Simulation summary

According to Boltzmann equation in the hybrid HSE06, LiTaTeO6 [R3] has a coherence fraction κC/κL at 300 K (HSE06, BTE) of 2.76 %, a ratio of largest to smallest principal lattice thermal conductivity at 300 K from the phonon Boltzmann equation at the HSE06 level of 1.41, a κL along the lowest-κL direction (HSE06, 300 K) of 10.76 W/(m·K), a phonon ⟨Γ/ω⟩ at 300 K (HSE06, BTE) of 1.71 % and an average κL at 300 K (HSE06, BTE) of 12.23 W/(m·K).
At the Boltzmann equation in the hybrid HSE06 level, LiLa2TaO6 [P2_1/c] shows a coherence fraction κC/κL at 300 K (HSE06, BTE) of 29.75 %, a κL,max/κL,min (HSE06, 300 K) of 1.31, a κL along the lowest-κL direction (HSE06, 300 K) of 1.52 W/(m·K), a mean relative phonon linewidth at 300 K (HSE06) of 6.5 % and an average κL at 300 K (HSE06, BTE) of 1.78 W/(m·K).